First-principles data

Cl4S (P-1) / r²SCAN+rVV10 / volume of the conventional unit cell (Z = 2): 245.3 Å³ / volume per atom: 24.53 Å³
H4Na3Pt (Pmmm) / GGA-PBEsol / volume of the conventional unit cell: 104.6 Å³ / number of atoms in the cell: 8
Al2I6Sn (R3) / HSE06+D3 / volume of the conventional unit cell (hexagonal axes, Z = 3): 1169 Å³
In3Ni2 (P-3m1) / MACE-MPA-0 (machine-learned potential) / volume of the conventional unit cell (5 atoms): 91.34 Å³